DFT results

We ran r2SCAN on Na$_{4}$IrO$_{4}$ (#87) and found that its energy above hull is 0.0 meV/atom, its cohesive energy is 3.97 eV/atom, its density is 4.87 g/cm³ and its formation energy with spin-orbit coupling is -1.443 eV/atom. We ran r2SCAN+rVV10 on LiTlHgS2 (C2/m) and found that its energy above hull is 55 meV/atom, its cohesive energy is 2.80 eV/atom, its density is 6.67 g/cm³ and its formation energy with spin-orbit coupling is -0.601 eV/atom. When CuC$_{2}$O$_{4}$·3H$_{2}$O (#54) is calculated with r2SCAN+rVV10, the energy above hull is 60 meV/atom, the cohesive energy is 4.40 eV/atom and the density is 2.21 g/cm³. We ran r2SCAN+rVV10 on AgGeF6 (C2/m) and found that its energy above hull is 31 meV/atom, its cohesive energy is 3.72 eV/atom and its density is 4.54 g/cm³. We ran r2SCAN+U on Mg$_{3}$VO$_{4}$ (#13) and found that its energy above hull is 4 meV/atom and its density is 4.11 g/cm³. We ran r2SCAN+rVV10 on Ba$_{2}$SnSbAs (#11) and found that its energy above hull is 58 meV/atom, its cohesive energy is 3.76 eV/atom, its density is 5.11 g/cm³ and its formation energy with spin-orbit coupling is -1.003 eV/atom. When MoCl3 (α, C2/m) is measured, the density is 3.74 g/cm³. When MoCl3 (P-31c) is calculated with r2SCAN+U+rVV10, the energy above hull is 0.0 meV/atom and the density is 3.46 g/cm³. When La$_{3}$NpO$_{6}$Cl$_{3}$ (#176) is calculated with r2SCAN+U, the energy above hull is 0.0 meV/atom and the density is 6.43 g/cm³. We ran r2SCAN+U on K$_{2}$MnGeF$_{6}$ (#148) and found that its energy above hull is 152 meV/atom and its density is 3.41 g/cm³. In the lab, Cu2SiTe3 (phase not stated) shows a density of 5.47 g/cm³. When Cu2SiTe3 (Cc) is calculated with r2SCAN+rVV10, the energy above hull is 21 meV/atom, the cohesive energy is 3.52 eV/atom, the density is 5.82 g/cm³ and the formation energy with spin-orbit coupling is -0.082 eV/atom. When K$_{3}$BaPu$_{2}$O$_{9}$ (#8) is calculated with r2SCAN, the energy above hull is 77 meV/atom, the cohesive energy is 4.93 eV/atom, the density is 5.75 g/cm³ and the formation energy with spin-orbit coupling is -2.555 eV/atom. When scandium niobate (#15) is calculated with r2SCAN, the energy above hull is 29 meV/atom, the cohesive energy is 6.97 eV/atom and the density is 5.09 g/cm³. When Y4RuCl4 (No. 15) is calculated with r2SCAN+rVV10, the energy above hull is 0.0 meV/atom, the cohesive energy is 5.04 eV/atom and the density is 4.27 g/cm³. We ran r2SCAN on SrMoN$_{3}$ (#1) and found that its energy above hull is 54 meV/atom, its cohesive energy is 5.11 eV/atom and its density is 5.24 g/cm³. We ran r2SCAN+U on manganese pyroarsenate (#12) and found that its energy above hull is 0.0 meV/atom and its density is 4.41 g/cm³. We ran r2SCAN+rVV10 on Hg$_{2}$ReO$_{5}$ (#2) and found that its energy above hull is 6 meV/atom, its cohesive energy is 4.16 eV/atom, its density is 7.99 g/cm³ and its formation energy with spin-orbit coupling is -1.176 eV/atom. When C$_{34}$H$_{18}$O$_{2}$ (#5) is calculated with r2SCAN+rVV10, the energy above hull is 194 meV/atom, the cohesive energy is 5.75 eV/atom and the density is 1.44 g/cm³. When Ba$_{2}$TbO$_{3}$Cl (#129) is calculated with r2SCAN (remark: 4f levels left out), the energy above hull is 0.0 meV/atom and the density is 5.93 g/cm³. When NaCaCrCl6 (P-31c) is calculated with r2SCAN+U+rVV10, the energy above hull is 21 meV/atom and the density is 2.49 g/cm³. We ran r2SCAN+U on RbNpF5 (C2/c) and found that its energy above hull is 80 meV/atom and its density is 4.05 g/cm³. We ran r2SCAN+rVV10 on Tl2Zn3Cl8 (C2/m) and found that its energy above hull is 55 meV/atom, its cohesive energy is 2.88 eV/atom, its density is 4.11 g/cm³ and its formation energy with spin-orbit coupling is -1.292 eV/atom. When La$_{2}$SiO$_{4}$(CN$_{2}$) (#2) is calculated with r2SCAN, the energy above hull is 0.0 meV/atom, the cohesive energy is 6.71 eV/atom and the density is 4.83 g/cm³. We ran r2SCAN+rVV10 on CsTl$_{2}$SeF (#11) and found that its energy above hull is 55 meV/atom, its cohesive energy is 3.18 eV/atom, its density is 6.86 g/cm³ and its formation energy with spin-orbit coupling is -1.327 eV/atom. We ran r2SCAN+rVV10 on CsKHgBr$_{4}$ (#11) and found that its energy above hull is 16 meV/atom, its cohesive energy is 2.59 eV/atom, its density is 4.45 g/cm³ and its formation energy with spin-orbit coupling is -1.396 eV/atom.